Crystal & Symmetry & Case & Functional & Remark & Result \\
\hline
ordered Sr0.8Ca0.2O & #87 & La incorporated on the Sr sublattice (La_Sr) & DD-RSH-CAM & further charges may be stable & (+/0) thermodynamic transition level above the valence band edge 6.50 eV; (+/0) thermodynamic transition level below the conduction band edge 0.02 eV \\
Li2MgSi & #215 & native Li interstitial (Li_i) & HSE06 hybrid DFT & - & (+/0) thermodynamic transition level above the valence band edge 0.48 eV; (+/0) thermodynamic transition level below the conduction band edge 0.02 eV \\
ZnAlAsS & #160 & N incorporated on the S sublattice (N_S) & HSE06 hybrid DFT & - & (0/−) thermodynamic transition level above the valence band edge 0.08 eV; (0/−) thermodynamic transition level below the conduction band edge 2.19 eV \\
SrTiO3 (STO) & #99 & native Sr interstitial (Sr_i) & HSE06 hybrid DFT & further charges may be stable; By its imaginary polar vibration the perfect crystal would distort at 0 K, and these numbers are for the undistorted form & (2+/+) thermodynamic transition level above the valence band edge 3.36 eV; (2+/+) thermodynamic transition level below the conduction band edge 0.00 eV; (+/0) thermodynamic transition level above the valence band edge 3.36 eV; (+/0) thermodynamic transition level below the conduction band edge 0.00 eV \\
CsAgO & I4/mmm & O vacancy & r2SCAN+rVV10 with HSE06 band edges & further charges may be stable & (+/0) thermodynamic transition level above the valence band edge 0.69 eV; (+/0) thermodynamic transition level below the conduction band edge 2.06 eV \\
Ra2In2O5 & Ima2 & interstitial In & r2SCAN with HSE06 band edges & further charges may be stable & (3+/+) thermodynamic transition level above the valence band edge 1.51 eV \\
a-Al40O60 (at.%) & - & N incorporated on the O site (N_O), site-averaged & HSE06 hybrid DFT & this method failed its lab check; a learned potential made the glass & (+/0) thermodynamic transition level above the valence band edge 1.53 eV; (+/0) thermodynamic transition level below the conduction band edge 3.93 eV; (0/−) thermodynamic transition level above the valence band edge 2.39 eV; (0/−) thermodynamic transition level below the conduction band edge 3.07 eV \\
orthorhombic ZnGeN2 & Pna21 & Li on Zn's site & r2SCAN with HSE06 band edges & further charges may be stable & (0/−) thermodynamic transition level above the valence band edge 0.43 eV; (0/−) thermodynamic transition level below the conduction band edge 2.82 eV \\
Ca2NF (calcium nitride fluoride) & #227 & Li incorporated on the Ca sublattice (Li_Ca) & r2SCAN with HSE06 band edges & further charges may be stable & (0/−) thermodynamic transition level above the valence band edge 0.89 eV; (0/−) thermodynamic transition level below the conduction band edge 2.10 eV \\
CaMg2As2 & #164 & Li incorporated on the Mg sublattice (Li_Mg) & r2SCAN with HSE06 band edges & - & (0/−) thermodynamic transition level above the valence band edge 0.03 eV; (0/−) thermodynamic transition level below the conduction band edge 1.88 eV \\
Ba2Mg3F10 & #12 & native F interstitial (F_i) & r2SCAN with HSE06 band edges & - & (+/0) thermodynamic transition level above the valence band edge 1.25 eV; (+/0) thermodynamic transition level below the conduction band edge 8.23 eV; (0/−) thermodynamic transition level above the valence band edge 2.06 eV; (0/−) thermodynamic transition level below the conduction band edge 7.42 eV \\
MgCdZn2Se4 & #121 & In incorporated on the Cd sublattice (In_Cd) & DD-RSH-CAM & further charges may be stable & (+/0) thermodynamic transition level above the valence band edge 3.06 eV; (+/0) thermodynamic transition level below the conduction band edge 0.03 eV \\
Bi6TeO12 & #148 & Cl incorporated on the O sublattice (Cl_O), 18f site at (0.04, 0.2, 0.39) & r2SCAN+rVV10 with HSE06 band edges & - & (+/−) thermodynamic transition level above the valence band edge 2.04 eV; (+/−) thermodynamic transition level below the conduction band edge 1.49 eV \\
PtSi3As2 & #1 & C incorporated on the As sublattice (C_As), Wyckoff position 1a (0.94, 0.56, 0.59) & r2SCAN with HSE06 band edges & - & (0/−) thermodynamic transition level above the valence band edge 0.01 eV; (0/−) thermodynamic transition level below the conduction band edge 0.75 eV \\
4H-SiC & P63mc & B on Si's site next to a vacancy of C & r2SCAN meta-GGA & - & (+/0) thermodynamic transition level above the valence band edge 1.73 eV; (0/−) thermodynamic transition level above the valence band edge 2.30 eV \\
β-gallium(III) oxide & #12 & Ge incorporated on the Ga sublattice adjacent to a Ga vacancy (Ge_Ga–V_Ga) & r2SCAN meta-GGA & - & (0/2−) thermodynamic transition level above the valence band edge 0.76 eV \\
Cu2HfTe2S & C2/m & Cu vacancy, site 4i at 0.29 0 0.58 & HSE06 hybrid DFT & - & (0/−) thermodynamic transition level above the valence band edge 0.02 eV; (0/−) thermodynamic transition level below the conduction band edge 0.38 eV \\
ordered Mg0.125Zn0.875Se & #216 & Ta incorporated on the Mg sublattice (Ta_Mg) & HSE06 hybrid DFT & further charges may be stable & (3+/2+) thermodynamic transition level above the valence band edge 0.41 eV; (3+/2+) thermodynamic transition level below the conduction band edge 2.08 eV; (2+/+) thermodynamic transition level above the valence band edge 0.96 eV; (2+/+) thermodynamic transition level below the conduction band edge 1.53 eV \\
CuAlTeS & Cc & Cu vacancy & HSE06 hybrid DFT & - & (0/−) thermodynamic transition level above the valence band edge 0.07 eV; (0/−) thermodynamic transition level below the conduction band edge 2.41 eV \\
ordered Mg0.5Zn0.5O & #156 & O vacancy (V_O), Wyckoff position 1a (0, 0, 0.61) & HSE06 hybrid DFT & further charges may be stable & (2+/0) thermodynamic transition level above the valence band edge 1.94 eV; (2+/0) thermodynamic transition level below the conduction band edge 1.59 eV \\
Ca2Pt3O8 & #166 & Y incorporated on the Ca sublattice (Y_Ca) & r2SCAN with HSE06 band edges & further charges may be stable & (+/0) thermodynamic transition level above the valence band edge 1.96 eV; (+/0) thermodynamic transition level below the conduction band edge 0.95 eV \\
γ-Sr2GeSe4 & - & H interstitial defect (H_i) & r2SCAN+rVV10 with HSE06 band edges & - & (+/−) thermodynamic transition level above the valence band edge 1.92 eV; (+/−) thermodynamic transition level below the conduction band edge 0.78 eV \\
TiGeO4 & Cmmm & N on O's site, site 4h at 0.2 0 0.5 & HSE06 hybrid DFT & - & (0/−) thermodynamic transition level above the valence band edge 1.35 eV; (0/−) thermodynamic transition level below the conduction band edge 1.55 eV \\
TeSe2 & #166 & H interstitial defect (H_i) & r2SCAN+rVV10 with HSE06 band edges & - & (+/0) thermodynamic transition level above the valence band edge 0.41 eV; (+/0) thermodynamic transition level below the conduction band edge 0.00 eV \\